Calculated properties

1. Co₄PtNi in No. 191: r2SCAN meta-GGA electronic density of states near the Fermi level (within about 0.4 eV) 0.777 states/eV per atom, spin polarization P close to the Fermi level -68.80 %, maximum spin magnetic moment on a single atom 2.093 μ_B